{"formula": "cesium silver iron bromide CsAgFe2Br8", "sg": "#147", "xc": "r2SCAN+U+rVV10", "enthalpy of formation [eV atom⁻¹]": -0.89}
{"formula": "magnesium lanthanum hafnium oxide MgLa2HfO6", "sg": "#148", "xc": "r2SCAN meta-GGA", "enthalpy of formation [eV atom⁻¹]": -3.62}
{"formula": "platinum gallium germanide Pt2GaGe", "sg": "#26", "xc": "r2SCAN meta-GGA", "enthalpy of formation [eV atom⁻¹]": -0.62}
{"formula": "PtPd2In", "sg": "P4/mmm", "xc": "PET-OMat-S (machine-learned potential)", "enthalpy of formation [eV atom⁻¹]": -0.43}